Simulation summary

We ran r2SCAN on hexagonal YGaO3 (space group P63cm, no. 185) (at T = 300 K) and found that its frequency below which heat is carried (50%) is 66 cm-1 and its frequency below which heat is carried (90%) is 144 cm-1.

We ran r2SCAN+U on delafossite copper(I) ferrite (at T = 600 K) and found that its frequency below which heat is carried (50%) is 73 cm-1 and its frequency below which heat is carried (90%) is 221 cm-1.

We ran r2SCAN on YCuS2 (space group P212121, no. 19) (at T = 300 K) and found that its frequency below which heat is carried (50%) is 41 cm-1 and its frequency below which heat is carried (90%) is 128 cm-1.

We ran r2SCAN on NiB (space group Cmcm) (at 600 K) and found that its frequency below which heat is carried (50%) is 121 cm-1 and its frequency below which heat is carried (90%) is 217 cm-1.

We ran r2SCAN+U on BaCoTeO6 (space group C2, no. 5) (at T = 600 K) and found that its frequency below which heat is carried (50%) is 62 cm-1 and its frequency below which heat is carried (90%) is 191 cm-1.

When BaCr2O4 (space group Pmmn, no. 59) (at T = 300 K) is calculated with r2SCAN+U, the frequency below which heat is carried (50%) is 145 cm-1 and the frequency below which heat is carried (90%) is 287 cm-1.

When BiCu2O2(AsO4) (space group Pnma, no. 62) (at T = 600 K) is calculated with r2SCAN, the frequency below which heat is carried (50%) is 54 cm-1 and the frequency below which heat is carried (90%) is 367 cm-1.

We ran r2SCAN on MgHgSi2As4 (space group I-4, no. 82) (at T = 300 K) and found that its frequency below which heat is carried (50%) is 28 cm-1 and its frequency below which heat is carried (90%) is 120 cm-1.

When w-boron nitride (at T = 300 K) is calculated with r2SCAN, the frequency below which heat is carried (50%) is 362 cm-1 and the frequency below which heat is carried (90%) is 678 cm-1.

We ran r2SCAN+rVV10 on Zr2TiS6 (space group C2/m, no. 12) (at T = 300 K) and found that its frequency below which heat is carried (50%) is 41 cm-1 and its frequency below which heat is carried (90%) is 128 cm-1.

We ran r2SCAN on Ba2Cu7(AsO4)6 (space group P-1, no. 2) (at T = 600 K) and found that its frequency below which heat is carried (50%) is 38 cm-1 and its frequency below which heat is carried (90%) is 160 cm-1.

We ran r2SCAN+rVV10 on Al2BiAs (space group I-42d, no. 122) (at T = 300 K) and found that its frequency below which heat is carried (50%) is 36 cm-1 and its frequency below which heat is carried (90%) is 75 cm-1.

When NaGaGe2O6 clinopyroxene (at T = 300 K) is calculated with r2SCAN, the frequency below which heat is carried (50%) is 66 cm-1 and the frequency below which heat is carried (90%) is 206 cm-1.

We ran r2SCAN on hexagonal calcium monoaluminate (at T = 300 K) and found that its frequency below which heat is carried (50%) is 71 cm-1 and its frequency below which heat is carried (90%) is 280 cm-1.

When BiInTe (space group Pnma, no. 62) (at T = 300 K) is calculated with r2SCAN+rVV10, the frequency below which heat is carried (50%) is 24 cm-1 and the frequency below which heat is carried (90%) is 49 cm-1.

We ran r2SCAN on barium lithium orthosilicate (Li2BaSiO4) (space group P63cm, no. 185) (at T = 300 K) and found that its frequency below which heat is carried (50%) is 70 cm-1 and its frequency below which heat is carried (90%) is 259 cm-1.